Calculated properties

Within HSE06, Ta 4f7/2 core-level photoemission in ferroelectric lithium metatantalate (R3c) is found to have a core-level-to-VBM binding energy difference of 22.39 eV. Within r2SCAN, Ru 3d core-level photoemission in RuIn3 (P4_2/mnm) (reference: ruthenium, in space group 194) is found to have a core-level-to-VBM binding energy difference of 279.13 eV, a chemical shift of the core level of -0.87 eV, an initial-state core-level shift of -1.20 eV and a core-level shift due to final-state effects of 0.33 eV. Within r2SCAN, the Sr 3d core level of SrV3O7 (Pnma) (reference: strontium, in space group 225) is found to have a core-level-to-VBM binding energy difference of 133.26 eV, a chemical shift of the core level of -0.94 eV, an initial-state core-level shift of -2.80 eV and a core-level shift due to final-state effects of 1.86 eV. The Ti 2p3/2 core level of La2TiO5 (Pnma) was studied in HSE06, where its core-level-to-VBM binding energy difference equals 454.86 eV. C 1s core-level photoemission in C2H3O7PU (P2_1/c) was studied in HSE06, where its core-level-to-VBM binding energy difference equals 283.31 eV. Within r2SCAN, O 1s core-level photoemission in Sr2CoMoO6 (C2/m) (reference: IrO2, in space group 136) is found to have a core-level-to-VBM binding energy difference of 529.19 eV, a chemical shift of the core level of -0.81 eV, an initial-state core-level shift of -1.73 eV and a core-level shift due to final-state effects of 0.93 eV. Within r2SCAN, Zr 3d core-level photoemission in PbZrO3 (lead(II) zirconate) (Amm2) (reference: zirconium, in space group 194) is found to have a core-level-to-VBM binding energy difference of 179.47 eV, a chemical shift of the core level of 0.67 eV, an initial-state core-level shift of -1.41 eV and a core-level shift due to final-state effects of 2.07 eV. Pb 4f7/2 core-level photoemission in Pb3SnTe4 (Pm-3m) was studied in HSE06, where its core-level-to-VBM binding energy difference equals 136.46 eV.